Calculations on alpha-As2BaZn2 with r2SCAN, harmonic, at constant volume yield a r2SCAN harmonic phonon heat capacity at 298 K of 120.0 J/(mol K).
With r²SCAN, we obtain for Cu7GaZn4 (space group P-1, No. 2) a distance to the convex hull of 18 meV/atom, an atomisation energy per atom of 3.09 eV per atom, a N(E_F) of 0.26 per eV per atom, a bare Sommerfeld coefficient of 7.4 mJ/(mol K²) and a crystal density of 8.69 g cm⁻³.
With PBEsol+DMFT, we obtain for TaRh2 (space group P63/mmc) a γ_el of 6.753 mJ/(mol K²).
With a learned potential, harmonic, on a structure that the potential relaxed and DFT didn't, we obtain for Al2NSiZr5 (space group C2/m, No. 12) a first phononic band gap edge ratio from a machine-learned interatomic potential (upper/lower, 1 when there is no gap) of 1.12, a ZPE (MLIP) of 43.6 meV/atom and a vibrational entropy at 298 K by a learned potential of 237.6 J/(mol K).
Calculations on AgAu4Ga (space group Imma, No. 74) with r²SCAN yield a distance to the convex hull of 48 meV/atom, an atomisation energy per atom of 3.30 eV per atom, a N(E_F) of 0.29 per eV per atom, a bare Sommerfeld coefficient of 4.14 mJ/(mol K²), a crystal density of 15.21 g cm⁻³ and a DFT+SOC formation energy of -0.067 eV per atom.
Calculations on Ti2IrPd (space group P4/mmm) with r²SCAN yield a distance to the convex hull of 17 meV/atom, an atomisation energy per atom of 5.91 eV per atom, a N(E_F) of 0.70 per eV per atom, a bare Sommerfeld coefficient of 6.56 mJ/(mol K²), a crystal density of 10.77 g cm⁻³ and a DFT+SOC formation energy of -0.755 eV per atom.
With PBEsol+DMFT, we obtain for SrCoS2 (space group P4/nmm) a γ_el of 14.100 mJ/(mol K²).
With r²SCAN, we obtain for AuCTi2V (space group P4/mmm, No. 123) a distance to the convex hull of 0.0 meV/atom, an atomisation energy per atom of 5.65 eV per atom, a N(E_F) of 0.47 per eV per atom, a bare Sommerfeld coefficient of 5.50 mJ/(mol K²), a crystal density of 8.46 g cm⁻³ and a DFT+SOC formation energy of -0.653 eV per atom.
Calculations on Cd2BeO3 (space group Cmc21) with r²SCAN yield a vibrational entropy at 50 K of 15.0 J/(mol K), a vibrational entropy at 100 K of 41.4 J/(mol K), a vibrational entropy at 200 K of 89.4 J/(mol K), a vibrational entropy at 298 K of 129.6 J/(mol K), a vibrational entropy at 600 K of 218.4 J/(mol K) and a vibrational entropy at 1000 K of 291.0 J/(mol K).
With r²SCAN, we obtain for Ca3Pd2Pt (space group P4/mmm, No. 123) a distance to the convex hull of 26 meV/atom, an atomisation energy per atom of 4.11 eV per atom, a N(E_F) of 0.27 per eV per atom, a bare Sommerfeld coefficient of 3.84 mJ/(mol K²), a crystal density of 6.87 g cm⁻³ and a DFT+SOC formation energy of -0.728 eV per atom.
Calculations on a (100)-oriented surface of C11b molybdenum digermanide (MoGe2) (t_film = 4.9 Å) with PBEsol+DMFT yield a γ_el of 4.602 mJ/(mol K²).
Calculations on InSc2Ti (space group Cmcm, No. 63) with r²SCAN yield a distance to the convex hull of 24 meV/atom, an atomisation energy per atom of 4.12 eV per atom, a N(E_F) of 0.55 per eV per atom, a bare Sommerfeld coefficient of 5.20 mJ/(mol K²) and a crystal density of 4.81 g cm⁻³.
Calculations on AgBaBiSe3 (space group P21/m, No. 11) with r2SCAN+rVV10 yield a C_V at 50 K of 81.0 J/(mol K), a C_V at 100 K of 124.2 J/(mol K), a C_V at 200 K of 142.8 J/(mol K), a C_V at 298 K of 146.4 J/(mol K), a C_V at 600 K of 148.8 J/(mol K) and a C_V at 1000 K of 149.4 J/(mol K).
Calculations on Au2MgPt5 (space group I4/mmm, No. 139) with r²SCAN yield a distance to the convex hull of 43 meV/atom, an atomisation energy per atom of 4.91 eV per atom, a N(E_F) of 0.89 per eV per atom, a bare Sommerfeld coefficient of 16.72 mJ/(mol K²), a crystal density of 18.34 g cm⁻³ and a DFT+SOC formation energy of -0.270 eV per atom.
With r2SCAN+rVV10, we obtain for GeS7Sb4 (space group P21/m, No. 11) a C_V at 50 K of 97 J/(mol K), a C_V at 100 K of 186 J/(mol K), a C_V at 200 K of 258 J/(mol K), a C_V at 298 K of 280 J/(mol K), a C_V at 600 K of 294 J/(mol K) and a C_V at 1000 K of 298 J/(mol K).
Calculations on Cs2LaU3O12 (space group R-3m) with r²SCAN yield a distance to the convex hull of 81 meV/atom, an atomisation energy per atom of 6.16 eV per atom, a N(E_F) of 0.44 per eV per atom, a bare Sommerfeld coefficient of 18.5 mJ/(mol K²), a crystal density of 5.98 g cm⁻³ and a DFT+SOC formation energy of -3.120 eV per atom.
With r²SCAN, we obtain for GeMn2 (space group P63/mmc, No. 194) a C_V at 50 K of 20.4 J/(mol K), a C_V at 100 K of 47.7 J/(mol K), a C_V at 200 K of 65.7 J/(mol K), a C_V at 298 K of 70.5 J/(mol K), a C_V at 600 K of 73.8 J/(mol K) and a C_V at 1000 K of 74.4 J/(mol K).
With PBEsol+DMFT, we obtain for iron disilicide (FeSi2) (space group P4/mmm, No. 123) a γ_el of 2.520 mJ/(mol K²).
Calculations on ordered InSb0.25As0.75 (space group P-43m, No. 215) with r2SCAN+rVV10 yield a distance to the convex hull of 18 meV/atom, an atomisation energy per atom of 3.12 eV per atom, a N(E_F) of 0.002 per eV per atom, a bare Sommerfeld coefficient of 0.008 mJ/(mol K²), a crystal density of 5.63 g cm⁻³ and a DFT+SOC formation energy of -0.304 eV per atom.
With r²SCAN, we obtain for CuNi9Zr2 (space group P4/mmm, No. 123) a distance to the convex hull of 83 meV/atom, an atomisation energy per atom of 5.00 eV per atom, a N(E_F) of 0.53 per eV per atom, a bare Sommerfeld coefficient of 14.9 mJ/(mol K²) and a crystal density of 8.83 g cm⁻³.
Calculations on Ag6(PF6)F6 (space group R-3) with r²SCAN yield a vibrational entropy at 50 K of 144 J/(mol K), a vibrational entropy at 100 K of 293 J/(mol K), a vibrational entropy at 200 K of 509 J/(mol K), a vibrational entropy at 298 K of 661 J/(mol K), a vibrational entropy at 600 K of 963 J/(mol K) and a vibrational entropy at 1000 K of 1199 J/(mol K).
Calculations on Mg4Ag3Ga (space group P4/mmm) with r²SCAN yield a distance to the convex hull of 13 meV/atom, an atomisation energy per atom of 2.48 eV per atom, a N(E_F) of 0.28 per eV per atom, a bare Sommerfeld coefficient of 5.28 mJ/(mol K²) and a crystal density of 5.61 g cm⁻³.
With r²SCAN, we obtain for F6Mg2Sn (space group P-31m, No. 162) a C_V at 50 K of 41.4 J/(mol K), a C_V at 100 K of 94.5 J/(mol K), a C_V at 200 K of 162.9 J/(mol K), a C_V at 298 K of 191.7 J/(mol K), a C_V at 600 K of 215.1 J/(mol K) and a C_V at 1000 K of 221.4 J/(mol K).
Calculations on BiTi8O7 (space group Cmmm) with r²SCAN yield a distance to the convex hull of 28 meV/atom, an atomisation energy per atom of 6.18 eV per atom, a N(E_F) of 0.44 per eV per atom, a bare Sommerfeld coefficient of 16.6 mJ/(mol K²), a crystal density of 5.89 g cm⁻³ and a DFT+SOC formation energy of -2.451 eV per atom.